Simulation summary

Task: estimate the DFT-r2SCAN result for Mn1 Na3 Se6 Zr2 (space group C2/m).
Answer: energy above hull 15 meV/atom, cohesive energy 4.18 eV/atom, states at Fermi level 0.30 per eV per atom, unenhanced Sommerfeld coefficient 8.4 mJ/(mol K²) and density 4.73 g/cm³

Q: What does DFT-r2SCAN give for Ga1 Si1 Y1 (space group P3m1)?
A: The energy above hull is 28 meV/atom, the cohesive energy is 4.58 eV/atom, the states at Fermi level is 0.16 per eV per atom, the unenhanced Sommerfeld coefficient is 1.14 mJ/(mol K²) and the density is 5.24 g/cm³.